## triclinic C9H9ClN2O2 (space group P-1)
r²SCAN+rVV10 results
energy separation ΔE to the next valence band: 0.07 eV

## orthorhombic Sr2HgP2 (space group Cmc21)
r²SCAN+rVV10 results
energy separation ΔE to the next valence band: 0.16 eV

## C18H17NO3S (space group P-1)
r²SCAN+rVV10 results
energy separation ΔE to the next valence band: 0.00 eV

## orthorhombic Sn(PO4)F (space group Pnma)
DFT (r2SCAN) results
energy separation ΔE to the next valence band: 0.00 eV

## orthorhombic bismuth metasilicate (space group Pnma)
DFT (r2SCAN) results
energy separation ΔE to the next valence band: 0.00 eV

## trigonal SrCoIO6 (space group P312)
DFT (r2SCAN) results
energy separation ΔE to the next valence band: 0.01 eV

## trigonal ordered K0.5Na0.5ZnP (space group P-3m1)
DFT (r2SCAN) results
energy separation ΔE to the next valence band: 0.00 eV

## triclinic C4H10N14O3 (space group P-1)
r²SCAN+rVV10 results
energy separation ΔE to the next valence band: 0.00 eV